compound & symmetry & method & result \\
\hline
Sn$_3$BN$_5$ & P2/m & r²SCAN & net magnetic moment 0.00 μB/formula unit \\
ScNi4Sb2 & P42/mnm & GGA-PBEsol & magnetic moment per formula unit 0.00 μB \\